crystal; space group; functional; conventional cell volume (hexagonal axes, Z = 3) [Å³]
CoPtRh2O6; R3; r²SCAN+U; 319.5